First-principles data

Cu4 Si3 Sr2 Zn1 (P-4m2, no. 115) was studied in r2SCAN meta-GGA, where its occupation n_3d per Cu atom equals 9.7, its copper 3d band centre (filled states only, Fermi level at zero) equals -3.46 eV, its occupation n_3d per Zn atom equals 10, its zinc 3d band centre (filled states only, Fermi level at zero) equals -7.61 eV, its occupation n_3p per Si atom equals 3.6 and its silicon 3p band centre (filled states only, Fermi level at zero) equals -2.70 eV.

Cd4 Mg1 O5 (I4/m, no. 87) was studied in DFT (PBEsol), where its c33 equals 220.4 GPa, its c44 equals 57.20 GPa, its isotropic Poisson ratio (VRH) equals 0.332, its longitudinal sound velocity vl (polycrystalline) equals 5.410 km s⁻¹, its polycrystalline shear wave velocity equals 2.713 km s⁻¹ and its Debye temperature from elastic wave velocities equals 392.8 K.